DFT results

PtAuPbBi (P3m1) by r2SCAN meta-GGA → magnetic moment 0.00 μB per formula unit